Calculated properties

Compound	Symmetry	Case	Functional	Calculated energy band gap [eV]	expt.
Al14GaIn2Sb17	#8	-	HSE06 with spin-orbit coupling	1.2	-
Cu2ZnSiS4	Pmn21	on the r2SCAN structure	B3LYP	3.0	band gap = 2.97 eV (wurtz-stannite, 300 K, indirect)
Ca2GeO4	P21/c	-	HSE06	5.5	-
BaNi3Zn2	#191	-	r2SCAN	0.0	-
C2TaZr	#59	-	HSE06	0.0	-
thorium nitride iodide	#129	-	HSE06	3.6	-
vanadium(III) oxide	#45	-	HSE06	2.3	V2O3 (phase not stated): band gap = 0.6 eV (approximate, insulating phase below about 150 K)
Ag6O8Te	#148	-	r2SCAN	0.1	-